Simulation summary

In0.1875Ga0.8125P0.5Sb0.5/AlP, coherently strained to (001)-oriented GaAs / HSE06 + SOC / ΔEc (AlP relative to In0.1875Ga0.8125P0.5Sb0.5): -0.645 eV / ΔEv (In0.1875Ga0.8125P0.5Sb0.5 relative to AlP): 1.42 eV / calculated Eg(In0.1875Ga0.8125P0.5Sb0.5): 1.11 eV / calculated Eg(AlP): 1.89 eV
InxAl1−xAs (x = 0.375)/InxGa1−xAs (x = 0.375), coherently strained to (001)-oriented InP / HSE06 + SOC / ΔEc (In0.375Ga0.625As relative to In0.375Al0.625As): -0.672 eV / ΔEv (In0.375Al0.625As relative to In0.375Ga0.625As): -0.337 eV / calculated Eg(In0.375Al0.625As): 1.61 eV / calculated Eg(In0.375Ga0.625As): 0.602 eV
ZnxCd1−xTe (x = 0.1875)/MgTe, coherently strained to (001)-oriented Zn0.5Cd0.5Te / HSE06 + SOC / ΔEc (MgTe relative to Zn0.1875Cd0.8125Te): 0.959 eV / ΔEv (Zn0.1875Cd0.8125Te relative to MgTe): 0.733 eV / calculated Eg(Zn0.1875Cd0.8125Te): 1.33 eV / calculated Eg(MgTe): 3.02 eV
AlAs/GaAs1−xPx (x = 0.5625), coherently strained to (001)-oriented AlAs / HSE06 + SOC / ΔEc (GaAs0.4375P0.5625 relative to AlAs): 0.121 eV / ΔEv (AlAs relative to GaAs0.4375P0.5625): -0.443 eV / calculated Eg(AlAs): 1.992 eV / calculated Eg(GaAs0.4375P0.5625): 1.671 eV
β-AlGaO3/β-Al0.5In0.25Ga1.25O3, coherently strained to (−201)-oriented β-Ga2O3 / a dielectric-dependent hybrid + SOC / ΔEc (β-Al0.5In0.25Ga1.25O3 relative to β-AlGaO3): -0.522 eV / calculated Eg(β-AlGaO3): 6.054 eV / calculated Eg(β-Al0.5In0.25Ga1.25O3): 5.183 eV
BaTiO3/NaNbO3, coherently strained to (001)-oriented KTaO3 / a dielectric-dependent hybrid + SOC (remark: this method failed a lab check: barrier for electrons) / ΔEc (NaNbO3 relative to BaTiO3): -0.125 eV